Computed values

NbTi2B6 (R-3m) was studied in r²SCAN, where its plasma energy in r2SCAN equals 6.14 eV, its resistivity at 300 K of a square wire 8 nm wide in r2SCAN equals 17.7 μΩ cm, its phonon-limited resistivity at 77 K by Ziman's formula equals 0.21 μΩ cm, its Drude lifetime of the electrons at 300 K in r2SCAN equals 22.5 fs, its rise of the phonon-limited resistivity with temperature at 300 K in r2SCAN equals 0.521 % per K and its ratio of the highest to the lowest resistivity by direction in r2SCAN equals 1.05.